[r²SCAN+U] B4 O12 Sr1 Ti3 [C2, monoclinic]: volume dependence of the magnetic moment, ∂ln m/∂ln V = 0.18, bulk modulus B = 144 GPa
[DFT (r2SCAN)] C1 Co4 Ga2 Mn2 [I4/mmm, tetragonal]: volume dependence of the magnetic moment, ∂ln m/∂ln V = 0.40, bulk modulus B = 198 GPa
[DFT (r2SCAN)] Ag1 Ni1 Pd1 [P4/nmm, tetragonal]: volume dependence of the magnetic moment, ∂ln m/∂ln V = 0.72, bulk modulus B = 149 GPa
[DFT (r2SCAN)] V4Ir5Zn [P4/mmm]: volume dependence of the magnetic moment, ∂ln m/∂ln V = 4.93, bulk modulus B = 255 GPa
[DFT (r2SCAN)] Fe4 Ti3 Zn1 [P4/mmm, tetragonal]: volume dependence of the magnetic moment, ∂ln m/∂ln V = 1.75, bulk modulus B = 123 GPa
[DFT (r2SCAN)] Al1 Mn4 Nb1 [F-43m, cubic]: volume dependence of the magnetic moment, ∂ln m/∂ln V = 2.44, bulk modulus B = 113 GPa